Computed values

orthorhombic Tl3NbO4 (space group Imm2, orthorhombic), at 4 GPa / r2SCAN meta-GGA / longest distance from Tl to its first shell of neighbours: 2.696 Å / change in volume: -11.23 %